Computed values

We ran r²SCAN+rVV10 on PdSnSe₃ in C2/m and found that its average electron effective mass is 0.31 m0.
We ran rev-vdW-DF2 on VAl₂W₃ in P4/mmm and found that its DOS near E_F (about ±0.2 eV) is 0.724 states/eV per atom.
When LaYB12 in Fm-3m is calculated with r²SCAN, the minimum B–B interatomic distance is 1.64 Å, the minimum lanthanum–boron bond distance d_min is 3.03 Å and the minimum yttrium–boron bond distance d_min is 3.03 Å.
When IrSF in P3m1 (at 2 GPa) is calculated with GW (G0W0 from r²SCAN), the calculated min. direct gap is 3.015 eV.
We ran r²SCAN on Gd₃BiO₃ in C2/m and found that its average partial charge on gadolinium by Bader partitioning is 1.95 e, its average partial charge on bismuth by Bader partitioning is -1.60 e and its average partial charge on oxygen by Bader partitioning is -1.42 e.
We ran r²SCAN on SrNiSi₂ in Cmcm and found that its ρ is 4.599 g/cm^3, its average distance from each atom to its closest neighbor is 2.540 Å, its lattice parameter a is 4.291 Å, its b-axis lattice constant is 16.95 Å, its c is 4.021 Å and its d_avg (Si site to first-shell neighbours) is 2.400 Å.
We ran r²SCAN on HoTh₂Si₂ in P4/mbm and found that its V/N is 25.0 Å³/atom.
When InSn₂ in I4/mmm is calculated with PBEsol (remark: doubtful: it relaxed to a cell whose proportions differ from the given one's by over 8%), the DOS near E_F (about ±0.2 eV) is 0.482 states/eV per atom, the mean Fermi velocity ⟨v_F⟩ is 11.77 10⁵ m/s, the Drude plasma energy ħω_p averaged over directions is 9.447 eV, the ab-plane unscreened plasma frequency is 9.624 eV, the c-axis unscreened plasma energy is 9.082 eV and the ρ × λ (directional average) is 7.855 10⁻¹⁶ Ω m².
We ran r²SCAN on CuNi₈F₂₄ in P1 and found that its decomposition energy (negative if stable) is 35 meV/atom, its cohesive energy of the solid is 3.85 eV atom⁻¹ and its Fermi-level density of states is 0.09 per eV per atom.
We ran r²SCAN on pyrochlore silver metaantimonate (remark: has imaginary modes) and found that its optical permittivity ε_opt is 4.25, its RI is 2.06, its birefringence δ is 0.000, its electronic zero-frequency reflectivity R(0) is 0.120, its optical polarizability is 8.44 Å³ per formula unit and its maximum polar LO phonon wavenumber is 776 cm-1.
When electron carriers in strontium metagermanate in Pm3̄m is calculated with r²SCAN+SOC (remark: The undoped crystal's own electrons and holes change the coefficient by 10 μV/K or more up to 10¹⁸ per cm³ at 900 K, and the second set's often at heavier doping and lower temperature too. Those values hang on the gap, and on giving electrons and holes the same relaxation time. r2SCAN usually makes a gap too narrow. HSE06 gives these bands a gap of 2.01 eV), the thermoelectric power at 600 K and a carrier density of 1e+18 cm⁻³ is -367 μV K⁻¹, the thermoelectric power at 600 K and a carrier density of 1e+19 cm⁻³ is -181 μV K⁻¹ and the thermoelectric power at 600 K and a carrier density of 1e+20 cm⁻³ is -56 μV K⁻¹.
We ran r²SCAN on Sr4ON2 in Pnma and found that its V/N is 19.9 Å³/atom.
We ran HSE06 on tetragonal Ba₂YCu₃O₆ and found that its maximum absolute site-projected moment within Cu spheres is 0.67 μB. As measured, it has an ordered moment of 0.66 μB (for Cu).
We ran r²SCAN on Sc₂Re in Pm (remark: the magnetic order is undecided) and found that its magnetic moment is 0.30 μ_B/atom.
When the diamond(111)–MgY interface is calculated with r²SCAN, the interfacial energy γ is 1.86 J m-2.
When Sc₂CoNiAl in Imm2 is calculated with r²SCAN, the Al 3p orbital occupancy per atom is 2.6 and the occupied Al 3p band centre relative to E_F is -2.85 eV.